Simulation summary

Sc6WO12 (R-3), Mg on Sc's site
functional: r2SCAN with HSE06 band edges
remark: further charges may be stable
transition level above valence band (+2/+1): 0.74 eV
transition level below conduction band (+2/+1): 3.91 eV
transition level above valence band (+1/-1): 0.96 eV
transition level below conduction band (+1/-1): 3.69 eV

15R-SiC (R3m), B on C's site, site 3a at 0 0 0.05
functional: HSE06
transition level above valence band (0/-1): 0.69 eV
transition level below conduction band (0/-1): 2.16 eV
measured: SiC (15R, R3m): defect level above the valence band = 700 meV (for B, acceptor, cubic-like site, photoluminescence), defect level above the valence band = 0.666 eV (for B, acceptor)

rutile SnO₂, (V_Sn–Ta_Sn) defect complex
functional: r2SCAN
remark: Ta_Sn–v_Sn(+2) can rearrange into a lower defect; the host may rearrange around Ta_Sn–v_Sn(+2); a lower state of Ta_Sn–v_Sn(+2) may be missing; Ta_Sn–v_Sn(+1) can rearrange into a lower defect; the host may rearrange around Ta_Sn–v_Sn(+1); Ta_Sn–v_Sn can rearrange into a lower defect
transition level above valence band (+2/+1): 0.14 eV

zinc-blende SiGe (F-43m), B on Ge's site next to interstitial F, an ordered alloy
functional: r2SCAN
remark: B_Ge–F_i(0) can rearrange into a lower defect; B_Ge–F_i can rearrange into a lower defect
transition level above valence band (0/-2): 0.61 eV

Rb4ThMo4O16 (C2/c), interstitial O
functional: HSE06
transition level above valence band (+2/+1): 0.22 eV
transition level below conduction band (+2/+1): 4.93 eV
transition level above valence band (+1/0): 1.44 eV
transition level below conduction band (+1/0): 3.71 eV
transition level above valence band (0/-2): 3.15 eV
transition level below conduction band (0/-2): 1.99 eV

Cu₄Zr₇S₁₆ (copper zirconium sulfide) (R3m), point defect Mg_Cu, at (0, 0, 0.29), Wyckoff 3a
functional: HSE06
transition level above valence band (+1/0): 1.09 eV
transition level below conduction band (+1/0): 0.00 eV

IrSbP (P2₁/c), point defect Se_P
functional: HSE06
remark: further charges may be stable
transition level above valence band (+1/-1): 0.90 eV
transition level below conduction band (+1/-1): 0.56 eV

Ge₂ON₂ (Cmc2₁), point defect V_Ge
functional: HSE06
transition level above valence band (-2/-4): 4.26 eV
transition level below conduction band (-2/-4): 0.17 eV

ZnS (zinc sulfide) (P3m1), point defect Znᵢ
functional: HSE06
remark: further charges may be stable
transition level above valence band (+2/+1): 2.32 eV
transition level below conduction band (+2/+1): 1.07 eV
transition level above valence band (+1/0): 2.45 eV
transition level below conduction band (+1/0): 0.94 eV

InGaZnO glass (atomic ratio In:Ga:Zn:O = 14.3:14.3:14.3:57.1), Sr-for-In substitution (SrIn), site-averaged
functional: r2SCAN
remark: the same calculation in HSE06 failed its lab check; a learned potential made the glass
transition level above valence band (0/-1): 0.31 eV

MgCdSe₂ (magnesium cadmium selenide) (P3m1), point defect Li_Cd
functional: r2SCAN+rVV10 with HSE06 band edges
transition level above valence band (0/-1): 0.42 eV
transition level below conduction band (0/-1): 1.95 eV

Ba₅Se₄S (Immm), point defect V_S
functional: DD-RSH-CAM
remark: further charges may be stable
transition level above valence band (+2/+1): 2.16 eV
transition level below conduction band (+2/+1): 1.32 eV
transition level above valence band (+1/0): 3.23 eV
transition level below conduction band (+1/0): 0.26 eV

Bi₆MgO₈(SO₄)₂ (C2), point defect N_O, 4c site (0.12, 0.68, 0.17)
functional: r2SCAN with HSE06 band edges
transition level above valence band (+3/+2): 0.39 eV
transition level below conduction band (+3/+2): 3.92 eV

orthorhombic Zr₃N₄, point defect V_N, 4c site (0.01, 0.25, 0.77)
functional: HSE06
remark: further charges may be stable
transition level above valence band (+3/+2): 1.18 eV
transition level below conduction band (+3/+2): 0.80 eV
transition level above valence band (+2/+1): 1.47 eV
transition level below conduction band (+2/+1): 0.51 eV

MgCdGe₂As₄ (I4̄), point defect C_As
functional: r2SCAN+rVV10 with HSE06 band edges
transition level above valence band (0/-1): 0.02 eV
transition level below conduction band (0/-1): 1.09 eV

wurtzite-stannite Cu₂ZnSiS₄, point defect V_Cu
functional: DD-RSH-CAM
transition level above valence band (0/-1): 0.16 eV
transition level below conduction band (0/-1): 3.14 eV

Cd₂SeS (P3m1), point defect Hᵢ
functional: r2SCAN+rVV10 with HSE06 band edges
remark: further charges may be stable
transition level above valence band (+1/-1): 1.68 eV
transition level below conduction band (+1/-1): 0.05 eV

baddeleyite-type HfO₂, point defect Sc_Hf
functional: HSE06
remark: the host may rearrange around Sc_Hf(+1)
transition level above valence band (+1/0): 0.27 eV
transition level below conduction band (+1/0): 5.42 eV

SrSeO3 (P21/m), O vacancy, site 2e at 0.83 0.25 0.89
functional: DD-RSH-CAM
transition level above valence band (+2/+1): 2.53 eV
transition level below conduction band (+2/+1): 4.26 eV
transition level above valence band (+1/0): 3.00 eV
transition level below conduction band (+1/0): 3.80 eV

Ge₄SeS₃ (P1̄), point defect N_Se
functional: HSE06
remark: further charges may be stable
transition level above valence band (0/-1): 0.21 eV
transition level below conduction band (0/-1): 1.43 eV

AgMoO₂(PO₄) (P2₁/c), point defect V_Ag, Wyck. 4e, frac. coords [0.08, 0.21, 0.13]
functional: r2SCAN with HSE06 band edges
remark: further charges may be stable
transition level above valence band (0/-1): 0.88 eV
transition level below conduction band (0/-1): 2.48 eV

Sr₃W₂O₉ (strontium tungsten oxide) (C2/c), substitutional vanadium on the W site
functional: DD-RSH-CAM
transition level above valence band (+3/+2): 0.06 eV
transition level below conduction band (+3/+2): 5.40 eV
transition level above valence band (+2/+1): 1.44 eV
transition level below conduction band (+2/+1): 4.02 eV
transition level above valence band (+1/0): 2.24 eV
transition level below conduction band (+1/0): 3.22 eV

fluorite CaF₂, point defect V_Ca
functional: PBE0
transition level above valence band (-1/-2): 2.23 eV

MgCd₂S₃ (magnesium cadmium sulfide) (Imm2), point defect S_Cd
functional: HSE06
transition level above valence band (-1/-2): 2.30 eV
transition level below conduction band (-1/-2): 0.48 eV